Computed values

Compound & Space group & Functional & Upshift of the highest-wavenumber Raman line at 1% compressive linear strain [cm^-1] \\
\hline
Ir2AlGe2 & P3m1 & r²SCAN+rVV10 & 20.1 \\